According to r²SCAN, calcite-type aluminum orthoborate has an electronic permittivity by r2SCAN of 3.04.
At the r²SCAN level, Ti2NbO2N3 [No. 12] shows an electronic permittivity by r2SCAN of 9.04.
At the r²SCAN level, TlGeSbO6 [No. 149] shows an electronic permittivity by r2SCAN of 4.84.
According to r²SCAN, marcasite-type RuP2 [Pnnm] has an electronic permittivity by r2SCAN of 17.41.
At the r²SCAN level, KLiMgCl4 [I-4] shows an electronic permittivity by r2SCAN of 2.33.
At the r²SCAN level, TlSmO2 [No. 166] shows an electronic permittivity by r2SCAN of 6.04.
At the r²SCAN level, alpha-strontium phosphate [No. 166] shows an electronic permittivity by r2SCAN of 2.98.
According to r²SCAN, rubidium lead trichloride (RbPbCl3) [No. 63] has an electronic permittivity by r2SCAN of 3.35.
At the r²SCAN level, RbHg(CO3)F [No. 174] shows an electronic permittivity by r2SCAN of 2.95.
According to r²SCAN, Cs2TiI4Cl2 [No. 139] has an electronic permittivity by r2SCAN of 4.38.
At the r²SCAN level, aluminum azide (Al(N3)3) [No. 155] shows an electronic permittivity by r2SCAN of 2.83.
According to r²SCAN, K2Zn(N3)4 [I-42m] has an electronic permittivity by r2SCAN of 2.42.
According to r²SCAN, ZnBe3Te4 [I-42m] has an electronic permittivity by r2SCAN of 7.14.
According to r²SCAN, La2TeI4 [No. 12] has an electronic permittivity by r2SCAN of 6.25.
According to r²SCAN, LiMg2InS4 [No. 10] has an electronic permittivity by r2SCAN of 5.94.
At the r²SCAN level, potassium tetrabromoplatinate(II) (K2PtBr4) [No. 123] shows an electronic permittivity by r2SCAN of 3.03.